Simulation summary

1. triclinic C11H16N3O8P (space group P-1, #2): r2SCAN+rVV10 energy above the hull (EAH) 517 meV atom⁻¹, cohesive energy E_c 4.44 eV per atom, D_calc 1.59 g/cm3
2. tetragonal AuNiCaSi2 (space group I-4m2, #119): r2SCAN meta-GGA bulk modulus K 112 GPa